Simulation summary

With DFT (r2SCAN), we obtain for L12 Ni3Mn a unit cell volume of 44.75 Å³, a number of formula units Z of 1 and a volume per atom of 11.19 Å³.
With DFT (r2SCAN), we obtain for tetragonal La2Ni3AgSb4 in #115 a unit-cell volume (10 atoms) of 213.5 Å³ and a volume per atom of 21.35 Å³.
Calculations on monoclinic W4Te3SSe4 in #6 with r2SCAN+rVV10 yield a volume of the unit cell (12 atoms) of 269.1 Å³.
Calculations on tetragonal Ta3Ru4Ti in #139 with hybrid DFT (HSE06) yield a cell volume of 244.2 Å³, a number of atoms in the cell of 16 and a volume per atom of 15.26 Å³.
With DFT (PBEsol), we obtain for cubic HfMnCoRh in #216 a unit cell volume of 230.3 Å³ and a number of atoms in the cell of 16.
With r2SCAN+rVV10, we obtain for rhombohedral Bi2Te2S in #166 a volume of the unit cell (hexagonal axes) of 479.0 Å³ and a number of formula units Z of 3.
With r2SCAN+rVV10, we obtain for TiSnS3 in P21/m a unit cell volume (10 atoms) of 227.2 Å³ and a volume per atom of 22.72 Å³.
With DFT (r2SCAN), we obtain for tetragonal Pt4Cu3Ge in #123 a unit cell volume of 110.9 Å³, a number of atoms in the cell of 8 and a volume per atom of 13.86 Å³.
With DFT (PBE), we obtain for bronze-phase TiO2 a volume of the conventional unit cell of 293.3 Å³ and a number of atoms in the cell of 24.
Calculations on IrAg2In3 in P2/m with HSE12s yield a unit cell volume of 115.0 Å³ and a number of formula units Z of 1.
Calculations on monoclinic HfZr2Se5Te in #8 with PBE+D3(BJ) yield a unit cell volume of 450.5 Å³ and a number of atoms in the cell of 18.
Calculations on full-Heusler Ni2VSn with revPBE+D3 yield a cell volume of 210.4 Å³ and a number of formula units Z of 4.
With DFT (r2SCAN), we obtain for tetragonal GdIr2GeSi in #107 a conventional cell volume (10 atoms) of 171.0 Å³.
Calculations on monoclinic Na3AlP2 in #15 with PET-OMat-S+D3(BJ) (machine-learned potential) yield a unit cell volume (Z = 4) of 506.6 Å³.
With r2SCAN+rVV10, we obtain for tetragonal Y3Te2Se in #139 a volume of the unit cell (Z = 2) of 327.6 Å³ and a volume per atom of 27.30 Å³.
Calculations on Cr2SeCl2 in P63/mmc with r2SCAN+rVV10 yield a conventional cell volume of 206.3 Å³ and a number of atoms in the cell of 10.